Simulation summary

ScTaFeCo (F-43m) by r²SCAN -> formation energy relative to the convex hull 110 meV per atom, cohesive energy per atom 5.46 eV/atom, DOS(E_F) 0.42 per eV per atom, γ_band 4.00 mJ/(mol K²), ρ_calc 9.66 g cm⁻³, formation enthalpy with spin-orbit coupling -0.120 eV/atom